Simulation summary

Ag1 Cl8 Mn2 Tl3 (P-3m1) by r2SCAN+U+rVV10 => distance to the convex hull 90 meV per atom, ρ 4.69 g cm⁻³, spin-orbit-corrected formation energy per atom -1.180 eV atom⁻¹
lanthanum pentaborate (P2<sub>1</sub>/c) by r2SCAN meta-GGA => distance to the convex hull 0.0 meV per atom, cohesive energy of the solid 6.89 eV atom⁻¹, ρ 3.75 g cm⁻³
(NH4)2Fe(SO4)2·6H2O (P21/c) by r2SCAN+U+rVV10 => distance to the convex hull 0.0 meV per atom, ρ 1.96 g cm⁻³ [experiment: density = 1864 kg/m³ (monoclinic, 293 K)]
Br8 Fe2 Os1 (C2/m) by r2SCAN+U+rVV10 => distance to the convex hull 103 meV per atom, ρ 4.87 g cm⁻³, spin-orbit-corrected formation energy per atom -0.455 eV atom⁻¹
Br8 Ca1 Rb3 Tl3 (R-3m) by r2SCAN+rVV10 => distance to the convex hull 41 meV per atom, cohesive energy of the solid 3.19 eV atom⁻¹, ρ 4.32 g cm⁻³, spin-orbit-corrected formation energy per atom -1.578 eV atom⁻¹
Bi2 Mo2 O13 Te2 (P-1) by r2SCAN meta-GGA => distance to the convex hull 1 meV per atom, cohesive energy of the solid 4.63 eV atom⁻¹, ρ 6.60 g cm⁻³, spin-orbit-corrected formation energy per atom -1.548 eV atom⁻¹
K2 Mg1 O10 P2 W1 (P1) by r2SCAN meta-GGA => distance to the convex hull 0.0 meV per atom, cohesive energy of the solid 5.48 eV atom⁻¹, ρ 3.73 g cm⁻³, spin-orbit-corrected formation energy per atom -2.569 eV atom⁻¹
Ag1 Cu3 F9 (P2<sub>1</sub>) by r2SCAN+U => distance to the convex hull 49 meV per atom, ρ 5.00 g cm⁻³
TiTaMoO6 (P-31c) by r2SCAN+U => distance to the convex hull 42 meV per atom, ρ 6.81 g cm⁻³, spin-orbit-corrected formation energy per atom -2.874 eV atom⁻¹
Ca1 Co1 Np1 O6 (P-31c) by r2SCAN+U => distance to the convex hull 83 meV per atom, ρ 6.20 g cm⁻³, spin-orbit-corrected formation energy per atom -2.537 eV atom⁻¹
Cl4 Fe1 K2 (P2<sub>1</sub>) by r2SCAN+U+rVV10 => distance to the convex hull 41 meV per atom, ρ 2.32 g cm⁻³
Ga1 I6 Na2 Tl3 (C2/m) by r2SCAN+rVV10 => distance to the convex hull 46 meV per atom, cohesive energy of the solid 2.64 eV atom⁻¹, ρ 5.49 g cm⁻³, spin-orbit-corrected formation energy per atom -0.832 eV atom⁻¹